Hf4GaAsN2 (space group P-6m2); r2SCAN; n(Hf 5d) per atom summed over filled states 2.8; hafnium 5d band centre (filled states only, Fermi level at zero) -3.42 eV; n(Ga 4s) per atom summed over filled states 1.2; gallium 4s band centre (filled states only, Fermi level at zero) -6.57 eV; n(Ga 4p) per atom summed over filled states 2.2; gallium 4p band centre (filled states only, Fermi level at zero) -2.75 eV
Sr<sub>2</sub>Pd<sub>2</sub>Ge (space group Fdd2); r2SCAN; ε<sub>2</sub> at 3 eV excluding the intraband (Drude) term 7.8; ε<sub>2</sub> at 5 eV excluding the intraband (Drude) term 4.9
Au2CdSnS4 (space group Pmn21); PBEsol; mean atomic volume 24 Å³ per atom
CaZnGeO<sub>4</sub> (space group Cmcm), 300 K; r2SCAN; frequency at 50% cumulative lattice thermal conductivity 70 cm-1; frequency at 90% cumulative lattice thermal conductivity 190 cm-1